Calculated properties

According to DFT-PBEsol, trigonal Mg2Cd4Se3Te3 (P3m1, #156) has a conventional cell volume of 368.4 Å³ and a number of formula units Z of 1.